tetragonal Hf$_6$Ga$_2$C in P4/mmm, no. 123 by GGA-PBEsol -> volume 18.2 Å3/atom